DFT results

r2SCAN+rVV10 predicts that Bi4Hf in P4/mcc has a unit cell volume (Z = 2) of 303.0 Å³.

sX-LDA gives LiZnInSe3 in P1 a unit cell volume of 144.0 Å³ and a number of atoms in the cell of 6.

PBE predicts that GaSbTe3 in Cc has a unit cell volume of 720.4 Å³, a number of formula units Z of 4 and a volume per atom of 36.02 Å³.

HSE06 gives Ge2Si in P21 a unit cell volume (12 atoms) of 237.2 Å³.

r2SCAN predicts that CsLiO in Pnma has a unit cell volume (12 atoms) of 233.2 Å³.

optB88-vdW gives Li3PSe3Te in Cm a unit cell volume of 400.3 Å³ and a number of formula units Z of 2.

PBEsol gives RuSi2 in Fm-3m a unit cell volume (12 atoms) of 178.1 Å³ and a volume per atom of 14.84 Å³.

r2SCAN+rVV10 predicts that Mn2Sb6Se11 in P-3m1 has a unit cell volume of 511.9 Å³ and a number of formula units Z of 1.